First-principles data

Within HSE06+D3, a 2D form of AlBiSe in P2<sub>1</sub>/m (number of layers: 2) is found to have a cleavage energy of 0.2 J/m2.
Within AMSET without the carriers' screening of phonons (r2SCAN's bands fitted to HSE06's, with spin-orbit coupling), wurtzite-kesterite Ag<sub>2</sub>ZnSiS<sub>4</sub> is found to have a share of polar phonons in the pure crystal's scattering of holes at 600 K of 93 %, a ratio of the best axis's peak power factor with holes at 600 K by AMSET to the worst axis's at that doping of 1.2, a peak power factor with holes at 600 K by AMSET along the best axis of 4.4 μW/(cm K²), a conductivity with 10¹⁹ holes per cm³ at 600 K by AMSET of 4 S/cm and a mobility with 10¹⁹ holes per cm³ at 600 K by AMSET of 2 cm²/(V s).
C13H6F3I2N in P212121 (at 2 GPa) was studied in mTASK, where its calculated smallest direct gap equals 2.846 eV.
Mn4TiS8 in R-3m was studied in r²SCAN, where its states at the Fermi level equals 0.40 per eV per atom.
Ca<sub>4</sub>GaP in P4/mmm was studied in r²SCAN, where its quadrupole coupling size (Ga) equals 15.7 MHz, its highest NQR line (Ga) equals 7.84 MHz, its field gradient Vzz (P) equals -0.87 ×10²¹ V/m² and its field gradient's asymmetry (P) equals 0.00.
ordered Ba<sub>2.5</sub>Sr<sub>0.5</sub>Zn<sub>2</sub> in P4/mmm was studied in r²SCAN, where its absorption of a small sphere in water (400 to 700 nm) equals 44 μm²/μm³ and its absorption of a small sphere in water (700 to 1350 nm) equals 7.7 μm²/μm³.
ordered Ta<sub>2.5</sub>Nb<sub>0.5</sub>Sn in P-4m2 was studied in r²SCAN, where its interband ε2 (0.5 eV) equals 60, its interband ε2 (0.75 eV) equals 43, its interband ε2 (1 eV) equals 25, its interband ε2 (1.25 eV) equals 26, its interband ε2 (1.5 eV) equals 30 and its interband ε2 (2 eV) equals 26.
Within r²SCAN, MnRhSn in P6<sub>3</sub>/mmc is found to have a states at the Fermi level per eV per atom of its element (Mn 3d) of 0.25, a states at the Fermi level per eV per atom of its element (Rh 4d) of 0.41, a states at the Fermi level per eV per atom of its element (Sn 5s) of 0.040 and a states at the Fermi level per eV per atom of its element (Sn 5p) of 0.30.
Within r²SCAN, TaAgAl2 in P4/mmm is found to have a nearest neighbours (Ag–Al) of 2.80 Å and a nearest neighbours (Ta–Al) of 2.80 Å.
Within r2SCAN shifted to the HSE06 gap, Li3Np2TiS6 in C2/m is found to have a refractive index at 589 nm (at 3° from a) of 0.98, a refractive index at 589 nm (along b) of 2.44 and a refractive index at 589 nm (nearly perpendicular to the ab plane) of 2.62.
Within r²SCAN, CrRuZn in I4mm is found to have a mean Bader basin volume (Cr) of 10.7 Å³, a mean Bader basin volume (Ru) of 17.2 Å³ and a mean Bader basin volume (Zn) of 12.3 Å³.
(NH<sub>4</sub>)<sub>2</sub>C<sub>6</sub>O<sub>8</sub>N<sub>6</sub> in C2/m was studied in r2SCAN+rVV10, where its distance to the next valence band equals 1.13 eV.